Compound; Space group; Method; Cohesive energy including spin-orbit coupling [eV atom⁻¹]
RbK₂IrO₂; Pnnm; r²SCAN; 3.45
Pt(NH₃)₂(OH)₂Cl₂; P2₁/m; r2SCAN+rVV10; 3.52
LiVOsSi; F-43m; r²SCAN; 5.18
La₃OsO₈; P1̄; r²SCAN; 6.33
Al₂WO₆; P3̄1m; r²SCAN; 6.36